## BaTeO4 [Pbcn]
DFT-r2SCAN results
2p-projected electron count per O site in the occupied bands: 5.1
mean energy of the filled oxygen 2p states measured from the valence band edge: -2.13 eV

## Tl2Y2HfSe6 [C2/m]
r²SCAN+rVV10 results
E_hull: 21 meV/atom
E_coh per atom: 4.87 eV/atom
crystal density: 6.36 g/cm^3
formation energy E_f calculated with spin–orbit coupling (SOC): -1.541 eV/atom

## WMo2Se4S2 [P3m1]
r²SCAN with spin–orbit coupling results
remark: The undoped crystal's own electrons and holes change the coefficient by 10 μV/K or more up to 10¹⁹ per cm³ at 900 K, and the second set's often at heavier doping and lower temperature too. Those values hang on the gap, and on giving electrons and holes the same relaxation time. r2SCAN usually makes a gap too narrow. HSE06 gives these bands a gap of 1.13 eV
intrinsic Seebeck coefficient along the a axis at 600 K: -362 uV/K
intrinsic Seebeck coefficient along the a axis at 900 K: -243 uV/K

## melt-quenched amorphous Zn0.57Si0.22Sn0.21O1.43
r²SCAN+rVV10 results
remark: a learned potential made the glass; this method failed its lab check; its conductivities tend to be low
κAF(300 K): 0.720 W m⁻¹ K⁻¹
heat diffusivity at 300 K: 0.290 mm²/s

## Heusler TiCo2Al [Fm-3m]
DFT-PBEsol results
magnetization M: 0.24 μB/atom
expt.: saturation moment per atom = 0.175 μB (L2_1)

## Ti2Ag [I4/mmm], -1% uniaxial strain along [001]
DFT-HSE06 results
electronic DOS in a window of about ±0.2 eV centered on the Fermi energy: 0.365 states/eV per atom
mean carrier speed at the Fermi energy: 5.387 10⁵ m/s
strain energy: 0.305 meV/atom
axial stress under uniaxial loading (tensile positive): -0.444 GPa

## Cd3BeSe4 [P-43m], holes
r²SCAN with spin–orbit coupling results
(S²σ/τ)_max at T = 300 K: 14 ×10¹⁰ W/(m K² s)
(S²σ/τ)_max at T = 600 K: 45 ×10¹⁰ W/(m K² s)
(S²σ/τ)_max at T = 900 K: 68 ×10¹⁰ W/(m K² s)

## ZrCoSi [P4/nmm]
r²SCAN+rVV10 results
E_f: -0.83 eV/atom

## indium(III) selenide [Imm2]
HSE06 with spin–orbit coupling results
S (undoped, τ ∝ 1/DOS, 600 K): -930 uV/K
S (undoped, τ ∝ 1/DOS, 900 K): -616 uV/K

## YRuRh [Imma]
DFT-r2SCAN results
interband part of Im ε(ω) at a photon energy of 0.5 eV: 74
interband part of Im ε(ω) at a photon energy of 0.75 eV: 50
interband part of Im ε(ω) at a photon energy of 1 eV: 43
interband part of Im ε(ω) at a photon energy of 1.25 eV: 49
interband part of Im ε(ω) at a photon energy of 1.5 eV: 45
interband part of Im ε(ω) at a photon energy of 2 eV: 30

## AgZn2InTe4 [I-42m], point defect V_Te, Δμ at the growth limit of lowest defect ΔHf
r²SCAN+rVV10 with HSE06 band edges results
ΔHf (EF = E_VBM + Eg/2): 1.97 eV

## LuCd4O(BO3)3 [Cm]
B3LYP results
computed minimum direct energy gap: 4.03 eV

## scandium iodide [R-3]
r²SCAN+rVV10 results
E_f: -1.44 eV/atom
expt.: formation enthalpy = -552 kJ/mol, or -1.43 eV/atom (FeCl3 type, 298 K)

## Co2Au5Si [Pbam]
DFT-r2SCAN results
magnetization M: 0.37 μB/atom

## ThH2Cl2 [R-3m]
r²SCAN+rVV10 results
E_hull: 19 meV/atom
E_coh per atom: 4.28 eV/atom
crystal density: 5.30 g/cm^3
formation energy E_f calculated with spin–orbit coupling (SOC): -1.548 eV/atom

## Bi3SbTe4S2 [Pm]
MACE-MPA-0+D3(BJ) (machine-learned potential) results
E_f: -0.32 eV/atom